Computed values

* ScBaB12 [#225]: r2SCAN meta-GGA states at the Fermi level 0.10 per eV per atom
* Ga12RuFe3 [#38]: PET-OMat-S+D3(BJ) (machine-learned potential) energy of formation -0.27 eV/atom
* YSc2PdO [P4/mmm]: r2SCAN meta-GGA unscreened plasma energy of free electrons 3.20 eV, least unscreened plasma energy over polarisations 3.04 eV, lowest plasmon 8.11 eV, sunlight absorbed by an opaque piece 50 %, daylight through a 10 nm film 34 %, width of hyperbolic range 0.00 eV
* Ba15Hf16GeO48 [R3m]: GGA-PBEsol net moment 0.00 μB/atom
* WSn2O5 [#14]: r²SCAN+rVV10 rms displacement at 298 K (O, a) 0.117 Å, rms displacement at 298 K (O, b) 0.120 Å, rms displacement at 298 K (O, c) 0.107 Å
* RbAuSe2O8 [#12]: r²SCAN shifted to the HSE06 gap onset of direct absorption at 1 per μm 3.74 eV, theoretical onset above band gap 0.55 eV, onset of direct absorption at 10 per μm 3.79 eV, direct absorption at 589 nm 0.00 per μm, efficiency of an ideal solar cell 0.5 μm thick by direct absorption 0.6 %
* V4MnSe8 [#216]: r2SCAN meta-GGA magnetisation 0.46 T
* AgMnP2Se6 [C2]: r²SCAN+rVV10 states at the Fermi level 0.39 per eV per atom
* Ba4FeTaO8 [Cmmm], at 600 K: r²SCAN+U lattice thermal conductivity within one 100 nm grain (a) 2.2 W/(m K), lattice thermal conductivity within one 100 nm grain (b) 1.4 W/(m K), lattice thermal conductivity within one 100 nm grain (c) 2.1 W/(m K)
* In2PtAg [P4/mmm]: r2SCAN meta-GGA lowest optical phonon at the zone centre (negative if imaginary) 58.47 cm⁻¹
* C7H5BiMoO2 [C2/c]: r²SCAN+rVV10 energy above hull 313 meV/atom, cohesive energy 5.19 eV/atom, density 3.53 g/cm³, formation energy with spin-orbit coupling -0.190 eV/atom
* VAgP2Se6 [#1]: r²SCAN+rVV10 elastic constant (C45) -0.7 GPa, elastic constant (C46) 0.8 GPa, elastic constant (C56) 0.1 GPa
* Mn3CuBr8 [#12]: r²SCAN+U+rVV10 energy of formation -1.03 eV/atom
* Al2MgLa4 [#166]: r2SCAN meta-GGA colour CIELAB (L*) 79, colour CIELAB (a*) 1, colour CIELAB (b*) -4, colour CIELAB (C*) 4
* TlNaCs2I4 [#10]: r²SCAN+rVV10 shifted to the HSE06 gap onset of direct absorption at 1 per μm 4.27 eV, theoretical onset above band gap 0.25 eV, onset of direct absorption at 10 per μm 4.79 eV, direct absorption at 589 nm 0.00 per μm, efficiency of an ideal solar cell 0.5 μm thick by direct absorption 0.0 %
* Bi3B5O12 [#62]: r²SCAN+rVV10 bulk over shear modulus 2.08, longitudinal sound speed 4.47 km/s, transverse sound speed 2.42 km/s, mean sound speed 2.70 km/s, Debye temperature 355 K, minimum lattice thermal conductivity 1.0 W/(m K)